Simulation summary

ordered Ba₀.₅Sr₀.₅TiO₃ (I4mm, #107) | r2SCAN meta-GGA | B: 134 GPa
MnO₆Pb₂Te (Fm3̄m, #225) | r2SCAN+U | B: 140 GPa
Sr3NbO6 (P21/c) | r2SCAN meta-GGA (remark: In frozen waves, with the same functional and other k-points, the mode nearest to the one at 229i cm⁻¹ lies at 209i, so that frequency is doubtful; In frozen waves, with the same functional and other k-points, the mode nearest to the one at 166i cm⁻¹ lies at 147i, so that frequency is doubtful; In frozen waves, with the same functional and other k-points, the mode nearest to the one at 162i cm⁻¹ lies at 147i, so that frequency is doubtful) | B: 105 GPa
AgSe₂Tb (I4₁md, #109) | r2SCAN meta-GGA | B: 52 GPa
CaIrO₆Ti (P3̄1c, #163) | r2SCAN meta-GGA | B: 103 GPa